Simulation summary

Si substituting for Sc adjacent to Mg substituting for Sc in cubic Sc2O3 was studied in HSE06, where its E_bind (E_F at midgap, > 0 is attractive) equals 0.27 eV, its E_bind (E_F at the CBM, > 0 is attractive) equals -0.07 eV and its E_bind (neutral defects, > 0 is attractive) equals 4.92 eV. Within r²SCAN+rVV10, KTlTaCl6 [P-31c] is found to have a net magnetization of 0.1 μ_B/atom.